DFT results

RPA+ on r2SCAN's orbitals run on ordered ferroelectric Hf₀.₅Zr₀.₅O₂, neutral Vac_O defect (on the site with bonds of Hf 2.04, Hf 2.14, Zr 2.17 Å), q = 0 (remark: this method missed its lab check) finished: formation energy (against half a free O2 molecule) = 6.75 eV
MACE-MPA-0 (machine-learned potential) run on Ca₃Mg₇Ag₄ (C2/m, no. 12), Pb_Mg defect (site 4 of 4), 1/21 substitution finished: substitution energy = -0.20 eV
r²SCAN run on Ti₄AlC₂P (P6̄m2, no. 187) finished: interband ε2 (3 eV) = 16, interband ε2 (5 eV) = 13
r2SCAN+U run on Cs₂Pu₂F₇ (Cmmm, no. 65) finished: magnetisation = 0.54 T, spin polarisation at Fermi level = 97 %
r²SCAN run on Sr2Pt4CuSb3 (P-4m2) finished: width of hyperbolic range = 0.00 eV, mean interband ε2 from 800 to 2500 nm = 20
r2SCAN+U shifted to the HSE06 gap run on ordered Mg₀.₅Cd₀.₅CoF₄ (Cmmm, no. 65) finished: refractive index at long wavelengths = 1.51, electronic permittivity = 2.28, refractive index at 589 nm = 1.52, birefringence at long wavelengths = 0.026, birefringence at 589 nm = 0.027, Abbe number = 69
PET-OMAD-S (machine-learned potential) run on LaPdGa (P6̄m2, no. 187) (remark: doubtful: it relaxed to a cell whose proportions differ from the given one's by over 8%) finished: elastic constant C44 = 17.57 GPa, Poisson's ratio (Hill average) = 0.417, longitudinal speed of sound in a polycrystal = 3.361 km/s, transverse speed of sound in a polycrystal = 1.268 km/s, elastic Debye temperature = 153.6 K
r2SCAN with the coupling to phonons run on Sc₃Rh₄Al (P4/mmm, no. 123), spin-orbit: if heavy finished: Sommerfeld coefficient γ in r2SCAN, with any correction for spin-orbit coupling = 5.53 mJ/(mol K²)
r2SCANh run on wolframite-type InVO4 (P2/c), Ga substituting for V, 1 in 4 finished: calculated widest gap near the Fermi level = 1.491 eV, calculated gap between filled and empty levels = 1.491 eV, net spin moment of the cell = 2 μB, largest spin moment on one atom = 0.834 μB
v2-sregTM run on Ta3TiCu6Ga2 (Cm) finished: density of states within about 0.4 eV of the Fermi level = 0.855 states/eV per atom
HSE run on Pb₀.₅Sn₀.₅O (P4/nmm, no. 129), randomly substituted solid solution finished: calculated band gap = 0.95 eV
r2SCAN+rVV10 with HSE06 band edges run on I41md NbP(103) on Ia-3 Lu2O3(110) (remark: this method failed a lab check: a barrier's change between two metals on one substrate) finished: electron barrier = 2.41 eV, hole barrier = 3.30 eV